1. PbMg3Se4 (Pm-3m): r2SCAN+rVV10 cell volume V (8 atoms) 184.2 Å³, volume per atom 23.03 Å³
2. CuSc4N4 (I4/mmm): r2SCAN cell volume (Z = 2) 210.6 Å³
3. CrNbS4 (P-6m2): rev-vdW-DF2 (remark: doubtful) volume of the unit cell (6 atoms) 107.2 Å³, volume per atom 17.86 Å³
4. Ba3NaTa4Ir4 (I4mm): r2SCAN conventional cell volume 636.8 Å³, number of atoms in the cell 24
5. Sb2Te3Se (P-1): r2SCAN+rVV10 conventional cell volume 379.8 Å³, number of formula units Z 2, volume per atom 31.65 Å³
6. InP: MACE-MPA-0 (machine-learned potential) cell volume V 213.8 Å³, number of atoms in the cell 8
7. hcp Ta (P63/mmc): PBE unit-cell volume (2 atoms) 37.46 Å³
8. CaZrSeO6 (P312): HSE06 unit cell volume 116.1 Å³, number of atoms in the cell 9, volume per atom 12.90 Å³